- anatase TiO$_{2}$, Ti monovacancy next to an O monovacancy (VTi–VO): DFT-HSE06 (remark: shallow levels aren't counted) lowest stable net charge -2 e